Computed values

Q: What does DFT-r2SCAN give for CaLa$_{2}$CoSn (P4/mmm, no. 123)?
A: The colour CIELAB (L*) is 73, the colour CIELAB (a*) is 3, the colour CIELAB (b*) is -3 and the colour CIELAB (C*) is 4.

Task: estimate the r²SCAN+U result for Bi2CeO4Te (P4/mmm, #123).
Answer: colour CIELAB (L*) 64, colour CIELAB (a*) 3, colour CIELAB (b*) -6 and colour CIELAB (C*) 7